## BeAg2SiTeSe3 (P1, no. 1)
DFT (PBEsol) results
volume of the unit cell (8 atoms): 184.6 Å³